formula; space group; system; experiment; theory; remark; result
SrV2O6; P-31m; -; -; r2SCAN+SOC; -; "Seebeck tensor component S_aa at 900 K without doping -621 μV K⁻¹; undoped c-axis Seebeck coefficient at 900 K 1277 μV K⁻¹"
InW2O6; Fm-3m; -; -; r2SCAN+rVV10; -; "polarization contrast in reflectance at 633 nm 0 points; mean interband contribution to Im ε between 800 and 2500 nm 2.7; ⟨σ_abs⟩/V over the 700–1350 nm band for a small sphere in H₂O 22.9 μm² per μm³; ⟨σ_abs⟩/V over the 400–700 nm band for a small sphere in H₂O 28.3 μm² per μm³"
COSe; R3m; ε_biax = +4.5% in the (10-10) plane, all other strains zero; -; HSE06+D3; -; "computed minimum direct energy gap 5.614 eV; energy relative to the unstrained structure 2.468 meV atom⁻¹; avg. in-plane stress (+ = tension) 0.400 GPa"
Sr6Ru3O14; P3; -; -; r2SCAN; -; "D_calc 4.90 g/cm^3; ΔE vs. competing phases 99 meV atom⁻¹; E_coh 5.19 eV/atom"
NaZnSiO3(OH); P212121; at 300 K; -; r2SCAN; -; "50% quantile of the κ_L-weighted phonon frequency distribution for a 100 nm grain size 62 cm⁻¹; 90% quantile of the κ_L-weighted phonon frequency distribution for a 100 nm grain size 131 cm⁻¹"
Pb4CdS4Te; I4/m; +1% uniaxial strain along [100]; -; HSE06; -; "computed minimum direct energy gap 1.510 eV; energy relative to the unstrained structure 0.476 meV atom⁻¹; tension-positive uniaxial stress 0.615 GPa"
CuIn5Se8; P-42m; -; -; r2SCAN+rVV10 and r2SCAN; signs depend on the cell's orientation; "d14 coefficient -10.8 pC/N; d36 coefficient -6.8 pC/N"
Sb2Se3; P-1; -; Sb2Se3 (phase not stated): smallest direct gap = 1.17 eV (polycrystal, stoichiometric); HSE06+D3(BJ); -; computed minimum direct energy gap 1.879 eV